First-principles data

Calculations on rocksalt hafnium carbide (space group Fm-3m, cubic) with PW91 yield a unit cell volume (8 atoms) of 100.6 Å³.
Calculations on rhombohedral Li4Fe3CoO8 (space group R-3m, rhombohedral) with PET-OMat-S (machine-learned potential) yield a volume of the unit cell (hexagonal axes) of 437.2 Å³, a number of atoms in the cell of 48 and a volume per atom of 9.109 Å³.
With r2SCAN+SOC, we obtain for LaPdZn2Si (space group I4mm) a cell volume V (Z = 2) of 189.9 Å³.
Calculations on tetragonal CdSiN2 (space group I-42d, tetragonal) with GGA-PBEsol yield a unit-cell volume (Z = 4) of 188.2 Å³.
Calculations on orthorhombic HeCoF3 (space group Cmmm, orthorhombic) with r2SCAN+U yield a unit cell volume of 110.7 Å³ and a number of formula units Z of 2.
Calculations on MoTaCN (space group P4/mmm) with GGA-PBE yield a unit cell volume of 42.61 Å³, a number of formula units Z of 1 and a volume per atom of 10.65 Å³.
Calculations on open-framework silicon (Si24) with PBE+D2 yield a unit cell volume of 514.2 Å³, a number of atoms in the cell of 24 and a volume per atom of 21.42 Å³.
Calculations on cubic MnZn3S4 (space group Pm-3m, cubic) with PET-OMat-S (machine-learned potential) yield a cell volume V (Z = 1) of 134.1 Å³.